Formula	Space group	System	experimental value	Method	Remark	Result
Gd2CrO6	I-42m	on the lattice of Gd2MoO6	-	MVS	-	largest on-site spin moment 6.754 Bohr magnetons
NiSnF6	R-3	-	-	r2SCAN+U	-	specific heat at constant volume at 298 K 0.565 J g⁻¹ K⁻¹
Co3Ni4	I4/mmm	+2.4% uniaxial strain along [001]	-	PBEsol+DMFT	-	largest persistent d-electron local moment in the paramagnet 1.046 Bohr magnetons; largest instantaneous d-shell magnetic moment 1.663 Bohr magnetons; quasiparticle mass enhancement 2.353
Ga3Al3N5P	Cm	O incorporated on the N sublattice (O_N) (site 1 of 5), 1 in 15	-	r2SCAN+D3(BJ)-ATM	doubtful: the cell isn't fully relaxed	energy of substitution -0.72 eV
Co4Ni	I4/m	-	-	r²SCAN	-	cobalt 3d occupation number per atom 7.7; Co 3d-band center vs. EF (occupied states) -2.97 eV; nickel 3d occupation number per atom 8.8; Ni 3d-band center vs. EF (occupied states) -2.42 eV
LaCu2O4	I4_1/a	-	-	r²SCAN	-	slope of ω(P) for the highest-energy phonon 4.5 cm-1/GPa; Grüneisen parameter γi of the highest-wavenumber mode 1.13; lowest mode gamma of vibrations at 50 cm-1 or higher -0.07; bulk modulus (K) 153 GPa
TlPd2TiO5	P4mm	-	-	r²SCAN	-	density ρ 7.25 g/cm3; formation energy ΔEcp relative to the most competing phases 313 meV atom⁻¹; atomisation energy per atom 4.53 eV/atom; DOS(EF) 0.37 per eV per atom
NaTbS2	R-3m	holes	-	r2SCAN + SOC	-	S at carrier concentration 1e+18 cm⁻³ and T = 600 K 704 μV K⁻¹; S at carrier concentration 1e+19 cm⁻³ and T = 600 K 507 μV K⁻¹; S at carrier concentration 1e+20 cm⁻³ and T = 600 K 317 μV K⁻¹; S at carrier concentration 1e+21 cm⁻³ and T = 600 K 153 μV K⁻¹
HfCoRhCu	Pmmm	-	-	r²SCAN	-	copper 3d occupation number per atom 9.6; Cu 3d-band center vs. EF (occupied states) -3.48 eV
MnTe2 (manganese ditelluride)	Pnnm	-	MnTe2 (pyrite, Pa-3): ordered moment 5 μB (for Mn)	DFT-LDA	-	density of states N(E) averaged over approximately EF ± 0.2 eV 0.437 states/eV per atom; largest on-site spin moment 1.484 Bohr magnetons
Mg2Ag7Sn2	C2/m	-	-	r²SCAN	-	DOS at the Fermi level 0.26 per eV per atom
RuW–a-SiO2 interface	-	-	-	r²SCAN	a learned potential made the glass	WF_eff 4.11 eV; separated-electrode WF 4.33 eV; work of adhesion Wad for rigid separation 1.16 J m-2
Ni5AlAs2	Immm	-	-	r²SCAN	-	imaginary part of the interband dielectric function at 0.5 eV 64; imaginary part of the interband dielectric function at 0.75 eV 58; imaginary part of the interband dielectric function at 1 eV 36; imaginary part of the interband dielectric function at 1.25 eV 30; imaginary part of the interband dielectric function at 1.5 eV 23; imaginary part of the interband dielectric function at 2 eV 15
HoPt5Si	P4/mmm	-	-	r2SCAN+DMFT at 600 K with a fixed double counting, paramagnetic	4f levels left out; 4f moments left out	paramagnetic DMFT band gap 0.0 eV; DMFT quasiparticle mass enhancement m*/mb 1.04; DMFT-calculated electronic heat capacity coefficient per f.u. 3.0 mJ/(mol K²); max. local √⟨m_z²⟩ (DMFT) 0.89 Bohr magnetons; largest long-time local moment (z component, paramagnetic DMFT) 0.02 Bohr magnetons
NdPaSe4	C2/m	-	-	r2SCAN+rVV10	-	hole effective mass perpendicular to the ab plane 0.39 m0; m*h,b 0.56 m0; m*h,a 1.5 m0
YSi2	P6/mmm	dilute Zr solute	-	r²SCAN	it replaces Y	enthalpy of solution at saturation 0.98 eV; solute-induced volume change -7.8 Å³ per solute atom
CsNaTcO4	I-4	-	-	HSE	-	theoretical Eg 2.10 eV
Cu2CdSiSe2S2	C2	-	-	r²SCAN	-	specific heat at constant volume at 298 K 0.371 J g⁻¹ K⁻¹
ScMg2SnC	P4/mmm	-	-	r²SCAN	-	ωp 4.56 eV; Fermi-surface rms average of vF 5.58 ×10⁵ m/s; ρλ 13.9 ×10⁻¹⁶ Ω m²; lowest free-carrier plasma energy 3.95 eV; maximum plasma frequency 5.57 eV; ρλ product along the best axis 9.63 ×10⁻¹⁶ Ω m²
Zn2TiO4 (zinc orthotitanate)	Fd-3m	-	-	r²SCAN	-	nearest-neighbour Ti–O distance 1.84 Å; nearest-neighbour Zn–O distance 2.10 Å
non-crystalline Zn-Ga-O (cation ratio Zn:Ga = 66:34)	-	-	-	r2SCAN+rVV10	a learned potential made the glass	density ρ 5.33 g/cm3
kesterite Cu2ZnSnSe4	I-4	+0.5% biaxial strain in the (100) plane	unstrained Cu2ZnSnSe4 (I-4): band gap 1.05 eV (single crystal, electrolyte electroreflectance)	HSE	-	theoretical min. direct gap 0.900 eV; energy difference ΔE with respect to the unstrained lattice 0.207 meV atom⁻¹; avg. in-plane stress (+ = tension) 0.353 GPa
LaCo2PN	Cmcm	-	-	r²SCAN	-	Vzz at the La nucleus 10.9 ×10²¹ V/m²; quadrupole asymmetry parameter for lanthanum 0.97; absolute value of eQV_zz/h at the lanthanum nucleus 54.1 MHz; highest NQR transition frequency for La 10.4 MHz; Vzz at the Co nucleus 3.53 ×10²¹ V/m²; quadrupole asymmetry parameter for cobalt 0.47
CaLa7	Fm-3m	-	-	r²SCAN	-	real part of the dielectric constant at a wavelength of 633 nm -14; dielectric loss factor ε″ at 633 nm wavelength 18